Simulation summary

glassy 35.8In₂O₃-54SnO₂-10.2Ga₂O₃ (mol%) / r²SCAN with HSE06's shift (remark: a learned potential made the glass) / refractive index at 633 nm 2.095
amorphous In78Ga17Sn5 oxide / r²SCAN with HSE06's shift (remark: a learned potential made the glass) / refractive index at 633 nm 2.107
amorphous Al39Sn36In25 oxide / r²SCAN with HSE06's shift (remark: a learned potential made the glass) / refractive index at 633 nm 1.927
glassy Si₅₆C₂₆N₅H₁₃ (2.048 g/cm3) / r²SCAN with HSE06's shift (remark: a learned potential made the glass; this method failed a lab check: refractive index) / refractive index at 633 nm 2.918
glassy 35.7In₂O₃-45SnO₂-19.4Ga₂O₃ (mol%) / r²SCAN with HSE06's shift (remark: a learned potential made the glass) / refractive index at 633 nm 2.059
amorphous Zn62In38 oxide / r²SCAN with HSE06's shift (remark: a learned potential made the glass) / refractive index at 633 nm 2.156
glassy 49.3In₂O₃-37.3HfO₂-13.4SiO₂ (mol%) / r²SCAN with HSE06's shift (remark: a learned potential made the glass) / refractive index at 633 nm 2.027
amorphous B54N46 at 2.151 g/cm³ / r²SCAN with HSE06's shift (remark: a learned potential made the glass; this method failed a lab check: refractive index) / refractive index at 633 nm 2.083